First-principles data

DFT-r2SCAN gives Rb3P (P63/m) a total magnetization per formula unit of 0.00 μ_B.
r2SCAN+U+rVV10 predicts that KTlMoCl6 (P-31c) has a net moment of 0.00 μB/formula unit.